When Mg2Al2Se4S (P-3m1, No. 164) is calculated with r2SCAN+rVV10, the modulus of hydrostatic compression is 38.0 GPa. When MgBeSe2 (Cm, No. 8) is calculated with r2SCAN, the modulus of hydrostatic compression is 61.8 GPa. When LiNbO3 (C2/m) is calculated with r2SCAN, the modulus of hydrostatic compression is 42.7 GPa. As measured, LiNbO3 (trigonal, R3c) has a bulk modulus of 117.38 GPa (single crystal, 298 K, Hill average of single-crystal constants, adiabatic, ultrasonic pulse). When Ba4CaNb3O12 (Im-3m, No. 229) is calculated with r2SCAN, the modulus of hydrostatic compression is 148 GPa.